First-principles data

crystal & space group & case & method & net spin moment of the cell [μB] & largest spin moment on one atom [μB] \\
\hline
Mg2SiO4 & Fd-3m & Ir substituting for Mg, 1 in 8 & mTASK & 0.996 & 0.809 \\